First-principles data

When Ag2NiF4 in Pbam is calculated with r2SCAN+U, the ratio of bulk to shear moduli (K/G) is 3.53, the longitudinal wave velocity is 3.98 km s⁻¹, the shear-wave speed c_s is 1.80 km s⁻¹, the average speed of sound is 2.03 km s⁻¹, the θ_Debye is 258 K and the lower limit of lattice thermal conductivity is 0.77 W/m-K.